Calculations on AgMnPO5 [P-1] with MACE-MPA-0 (machine-learned potential) yield a conventional cell volume of 193.7 Å³ and a number of formula units Z of 2.
Calculations on Sn5Se4 [I4/m] with SevenNet-0 (machine-learned potential) yield a unit cell volume of 535.6 Å³ and a number of atoms in the cell of 18.
Calculations on Zn2Cr3O8 [P63mc] with HSE06 yield a unit cell volume (Z = 2) of 269.9 Å³.
Calculations on SrV2O4 [C2221] with r2SCAN+U yield a conventional cell volume (Z = 4) of 316.1 Å³.
With r2SCAN, we obtain for Na2GeBr4 [Cmmm] a unit cell volume (14 atoms) of 412.7 Å³.
Calculations on wadsleyite (dimagnesium silicate) [Imma] with HSE06 yield a unit cell volume of 538.2 Å³ and a number of atoms in the cell of 56.
With r2SCAN, we obtain for YNi [Cmcm] a cell volume V of 160.8 Å³ and a number of atoms in the cell of 8.
With PBEsol, we obtain for AgCu2Au [P3m1] a volume of the conventional unit cell of 57.30 Å³, a number of atoms in the cell of 4 and a volume per atom of 14.33 Å³.